First-principles data

IrMgBa3O6 in R-3c, rhombohedral by r²SCAN → quadrupole coupling size (Mg) 8.29 MHz, highest NQR line (Mg) 2.48 MHz, field gradient Vzz (O) 8.73 ×10²¹ V/m², field gradient's asymmetry (O) 0.16, quadrupole coupling size (O) 5.40 MHz, highest NQR line (O) 1.61 MHz
Zr2TaGe2 in P4/mbm by r²SCAN → quadrupole coupling size (Ta) 43.3 MHz, highest NQR line (Ta) 9.29 MHz, field gradient Vzz (Ge) 7.25 ×10²¹ V/m², field gradient's asymmetry (Ge) 0.16, quadrupole coupling size (Ge) 34.4 MHz, highest NQR line (Ge) 5.72 MHz
In5CuSr in P4/mmm, tetragonal by r²SCAN → quadrupole coupling size (Cu) 1.44 MHz, highest NQR line (Cu) 0.718 MHz
SnAl2Ga3Ba5 in P-6m2, hexagonal by r²SCAN → quadrupole coupling size (Al) 3.13 MHz, highest NQR line (Al) 0.938 MHz, field gradient Vzz (Sn) -1.32 ×10²¹ V/m², field gradient's asymmetry (Sn) 0.00
BaVO3Cl in Pnma by r²SCAN → quadrupole coupling size (V) 2.24 MHz, highest NQR line (V) 0.432 MHz, field gradient Vzz (Cl) -1.24 ×10²¹ V/m², field gradient's asymmetry (Cl) 0.66, quadrupole coupling size (Cl) 2.45 MHz, highest NQR line (Cl) 1.31 MHz
Ce2CaS2F4 in I4/mmm, tetragonal by r²SCAN → quadrupole coupling size (S) 3.64 MHz, highest NQR line (S) 1.82 MHz, field gradient Vzz (F) -1.21 ×10²¹ V/m², field gradient's asymmetry (F) 0.44
K3CmSb2O6 in P-3m1 by r²SCAN → quadrupole coupling size (O) 4.67 MHz, highest NQR line (O) 1.39 MHz
AlNiSc4 in F-43m, cubic by r²SCAN → quadrupole coupling size (Al) 4.18 MHz, highest NQR line (Al) 1.25 MHz
ZnAgMgSr in R3m, rhombohedral by r²SCAN → quadrupole coupling size (Zn) 15.9 MHz, highest NQR line (Zn) 4.77 MHz
SrMgAuZn2 in Imm2 by r²SCAN → quadrupole coupling size (Mg) 2.33 MHz, highest NQR line (Mg) 0.630 MHz
Al4Ni2HfLa in Amm2, orthorhombic by r²SCAN → quadrupole coupling size (Hf) 1776 MHz, highest NQR line (Hf) 375 MHz
Ga6PdGe2 in P-62m, hexagonal by r²SCAN → quadrupole coupling size (Ge) 18.0 MHz, highest NQR line (Ge) 2.99 MHz